Calculated properties

According to DFT-r2SCAN, ThBi₂ in P4/nmm has a ρ(300 K) of 19.9 μΩ-cm.
At the DFT-r2SCAN level, KCa₂(HPO₄)(H₂PO₄)₃·2H₂O in P1 shows a calculated density of 2.37 g/cm3, an energy relative to the most stable decomposition products of 1 meV/atom and an E_coh per atom of 4.63 eV atom⁻¹.